Within r2SCAN+rVV10, BiGa2Se4 (P4/nnc, tetragonal) (at T = 600 K) is found to have a lattice thermal conductivity of 1.5 W/(m K), an isotopically pure lattice thermal conductivity of 1.5 W/(m K), a lattice thermal conductivity in 100 nm grains of 1.1 W/(m K), a lattice thermal diffusivity of 1.0 mm²/s, an isochoric heat capacity of 1.52 MJ/(m³ K) and a heat capacity weighted anharmonic linewidth percent of frequency of 3.0.
Within r2SCAN+U, Ag2Ni3F8 (C2/m, monoclinic) is found to have a mean Bader basin volume (Ag) of 21.4 Å³, a mean Bader basin volume (Ni) of 8.9 Å³ and a mean Bader basin volume (F) of 13.4 Å³.
RuCo2Ni2Si10 (R3m, rhombohedral) was studied in PBEsol, where its volume equals 13 Å³/atom.
Y2PO (Pmmn) was studied in r2SCAN, where its formation energy equals -2.5 eV/atom.